formula, symmetry, functional, HSE06 gap's slope with pressure [meV per GPa]
Rb2Se, Pnma, "HSE06, on r2SCAN+rVV10's cells", 199.6